{"compound": "cubic ThN (100) contact to fergusonite GdNbO4 (110)", "method": "r2SCAN+rVV10 with HSE06 band edges", "remark": "this method failed a lab check: a barrier's change between two metals on one substrate; 4f levels left out", "φ_Bn [eV]": 0.53, "φ_Bp [eV]": 4.65}
{"compound": "Ba3Al on amorphous HfO2", "method": "r2SCAN with HSE06 band edges", "remark": "a learned potential made the glass; doubtful", "φ_Bp [eV]": 4.67}
{"compound": "Sr7PtSn8O24", "space_group": "P1", "method": "r2SCANh", "calculated VBM–CBM gap [eV]": 2.54}
{"compound": "orthorhombic Os2Fe4GaSn", "space_group": "Amm2", "system": "biaxially strained by +2.4% in the (010) plane, cell otherwise fixed", "method": "LAK", "calculated VBM–CBM gap [eV]": 0.00}